Computed values

B1 HfC (spin polarisation off) was studied in r2SCAN, where its volume equals 12.5 Å³/atom. Within r2SCAN, Al2 Ni3 Ta1 (P4/mmm) is found to have an enthalpy of formation of -0.51 eV/atom. Sc2AlCrO6 (R3) was studied in r²SCAN+U, where its occupation n_3d per Sc atom equals 1.2, its Sc 3d-band center vs. VBM (occupied states) equals -3.47 eV, its occupation n_3p per Al atom equals 0.6, its Al 3p-band center vs. VBM (occupied states) equals -4.56 eV, its occupation n_3d per Cr atom equals 4.1 and its Cr 3d-band center vs. VBM (occupied states) equals -2.05 eV. Os4 Pd5 (I4/mmm) was studied in PBEsol, where its second-order elastic constant C33 equals 442.9 GPa, its second-order elastic constant C44 equals 161.4 GPa, its isotropic Poisson ratio (VRH) equals 0.297, its v_L (polycrystal) equals 5.198 km/s, its speed of sound (shear waves, polycrystal) equals 2.792 km/s and its θ_D from elastic constants equals 382.5 K. AgCu2AlSe4 (I-42m) was studied in r2SCAN (remark: metallic, and in good metals electrons carry most of the heat), where its B/G equals 6.02, its compressional wave velocity equals 3.91 km/s, its transverse acoustic velocity equals 1.44 km/s, its average sound velocity equals 1.64 km/s, its Debye temperature equals 173 K and its κ_L,min equals 0.48 W m⁻¹ K⁻¹. Ir2 O7 Sc2 (Fd-3m) was studied in r2SCAN, where its optical dielectric constant (real part, 633 nm) equals 4.7 and its imaginary part of the dielectric constant at a wavelength of 633 nm equals 0.13. the SnS2/GaS vdW heterojunction was studied in r²SCAN+rVV10, where its binding energy E_b equals 12.44 meV Å⁻², its interlayer distance equals 3.492 Å and its interface dipole potential step equals 0.015 eV. Ni1 Rh4 Si2 (R-3m) was studied in r2SCAN, where its highest magnetic moment on any atom equals 0.91 Bohr magnetons, its magnetization equals 0.18 T, its absolute spin polarisation at the Fermi level equals 12 % and its energy advantage of parallel spin alignment over the best alternative arrangement equals 26 meV per magnetic atom. Ga9 Mg1 Y2 (P4/mmm) was studied in r2SCAN, where its partial DOS of Y 4d states at E_F per eV and Y atom equals 0.45, its partial DOS of Ga 4s states at E_F per eV and Ga atom equals 0.10 and its partial DOS of Ga 4p states at E_F per eV and Ga atom equals 0.29. Hf1 S2 Sn1 (R-3m) was studied in PBEsol, where its bulk modulus B equals 59 GPa. Np1 O8 Pu1 Y2 (Pmmm) was studied in r2SCAN, where its ΔE_hull equals 26 meV/atom, its cohesive energy (E_coh) equals 6.77 eV/atom, its calculated density equals 8.67 g/cm³ and its formation enthalpy with spin-orbit coupling equals -3.582 eV/atom. Within HSE06, Ag2 Te4 W1 (I-42m) (remark: doubtful: it includes the strain energy of another functional's geometry) is found to have an enthalpy of formation of -0.02 eV/atom.